Simulation summary

compound  space group  method  remark  RPA-calculated mean Li half-cell voltage on discharge to 1.5 V [V]
O5Sn2Zn  Cmcm  the RPA on a reaction (on r²SCAN's orbitals, with some energies from r²SCAN)  from its rivals  2.00